Computed values

r2SCAN+U predicts that rhombohedral KNa2CeI6 (No. 146) has an electrons per atom (filled shells, K 3p) of 6.0, a band centre from the valence band top (filled shells, K 3p) of -13.09 eV, an electrons per atom (filled shells, Ce 5d) of 1.7, an electrons per atom (filled shells, Ce 4f) of 1.2, a band centre from the valence band top (filled shells, Ce 4f) of -0.07 eV and an electrons per atom (filled shells, I 5p) of 5.5. r2SCAN shifted to the HSE06 gap predicts that rhombohedral NaTl2AlF6 (No. 166) has a refractive index at long wavelengths of 1.69, an electronic permittivity of 2.84, a refractive index at 589 nm of 1.71, a birefringence at long wavelengths of 0.015, a birefringence at 589 nm of 0.017 and a Abbe number of 37. PET-OMat-S (machine-learned potential) predicts that a neutral sodium vacancy defect in orthorhombic NaHSe (No. 40) (supercell size: 24 atoms, reference: pure elements) has a formation energy of 2.62 eV. r2SCAN predicts that orthorhombic Sc3RhGaAl2Sn2 (No. 38) has an elastic constant (C44) of 49.2 GPa, an elastic constant (C55) of 76.5 GPa and an elastic constant (C66) of 76.3 GPa.